compound	symmetry	theory	result
BaTi2As2O	P4/mmm, tetragonal	DFT-r2SCAN	PDOS(EF) of barium 5d orbitals per eV per atom of Ba 0.061; PDOS(EF) of titanium 3d orbitals per eV per atom of Ti 0.51; PDOS(EF) of arsenic 4s orbitals per eV per atom of As 0.012; PDOS(EF) of arsenic 4p orbitals per eV per atom of As 0.12; PDOS(EF) of oxygen 2p orbitals per eV per atom of O 0.017
Cu3MnS4	Pmn21	DFT-r2SCAN	average Cu Bader charge 0.62 e; average Mn Bader charge 1.18 e; average S Bader charge -0.76 e